Computed values

When Nd on La's site in KLaTe2 (R-3m) (in the growth that favours it most) is calculated with r²SCAN+rVV10 with HSE06 band edges, the defect formation energy E^f for a mid-gap Fermi level is 0.04 eV.
When Mg incorporated on the Tb sublattice in Tb3WO6(BO3) (#173) (at the allowed chemical potentials that minimize its formation energy) is calculated with r²SCAN with HSE06 band edges (remark: further charges may be stable), the defect formation energy E^f for a mid-gap Fermi level is 1.22 eV.
We ran r²SCAN with HSE06 band edges on Mg on Na's site in KNaSmTaO5 (P4/nmm) (in the growth that favours it most) and found that its defect formation energy E^f for a mid-gap Fermi level is -0.89 eV.
We ran r²SCAN with HSE06 band edges on an O monovacancy in Ba2MgB6O12 (#148) (18f (0.05, 0.22, 0.41), growth conditions giving the lowest defect formation energy) and found that its defect formation energy E^f for a mid-gap Fermi level is 1.60 eV.
When a Se monovacancy in Ge3Te2Se (#164) (at the allowed chemical potentials that minimize its formation energy) is calculated with r²SCAN+rVV10 with HSE06 band edges (remark: further charges may be stable), the defect formation energy E^f for a mid-gap Fermi level is 2.67 eV.
When a Cu monovacancy in roterbärite (BiCuPdSe3) (at the allowed chemical potentials that minimize its formation energy) is calculated with r²SCAN with HSE06 band edges, the defect formation energy E^f for a mid-gap Fermi level is 0.58 eV.
When Co incorporated on the Cd sublattice in chalcopyrite CdSiAs2 (#122) (at the allowed chemical potentials that minimize its formation energy) is calculated with r²SCAN with HSE06 band edges, the defect formation energy E^f for a mid-gap Fermi level is 1.25 eV.
We ran r²SCAN+rVV10 with HSE06 band edges on S vacancy in BaS2 (C2/c) (in the growth that favours it most) and found that its defect formation energy E^f for a mid-gap Fermi level is 0.94 eV.
When interstitial Sb in Sb2S3 (C2/m) (in the growth that favours it most) is calculated with r²SCAN+rVV10 with HSE06 band edges (remark: further charges may be stable), the defect formation energy E^f for a mid-gap Fermi level is 0.37 eV.
We ran r²SCAN+rVV10 with HSE06 band edges on F incorporated on the S sublattice in Ba3TiS5 (#140) (4c site (0, 0, 0), most favorable growth conditions for this defect) and found that its defect formation energy E^f for a mid-gap Fermi level is 0.15 eV.
When La on Ca's site in Ca5MgTe6 (C2/m) (site 2a at 0 0 0, in the growth that favours it most) is calculated with r²SCAN+rVV10 with HSE06 band edges, the defect formation energy E^f for a mid-gap Fermi level is -0.35 eV.
When a Bi monovacancy in BiSb3Se6 (#11) (at the allowed chemical potentials that minimize its formation energy) is calculated with r²SCAN+rVV10 with HSE06 band edges (remark: further charges may be stable), the defect formation energy E^f for a mid-gap Fermi level is -0.07 eV.
We ran r²SCAN with HSE06 band edges on S incorporated on the N sublattice in Sc2(CN2)3 (#167) (Δμ from equilibrium with the host's decomposition products) and found that its defect formation energy E^f for a mid-gap Fermi level is 2.13 eV.
When a Rh monovacancy in RhGeTe3 (#148) (at the allowed chemical potentials that minimize its formation energy) is calculated with r²SCAN+rVV10 with HSE06 band edges (remark: further charges may be stable), the defect formation energy E^f for a mid-gap Fermi level is 1.32 eV.
We ran r²SCAN with HSE06 band edges on F incorporated on the O sublattice in SrLaMgTaO6 (#7) (Wyckoff 2a (0.0, 0.48, 0.79), at the chemical potential limit that most favors the defect) (remark: further charges may be stable) and found that its defect formation energy E^f for a mid-gap Fermi level is -0.67 eV.
We ran r²SCAN with HSE06 band edges on Fe incorporated on the Sc sublattice in SrCuScS3 (#63) (at the allowed chemical potentials that minimize its formation energy) (remark: further charges may be stable) and found that its defect formation energy E^f for a mid-gap Fermi level is 0.89 eV.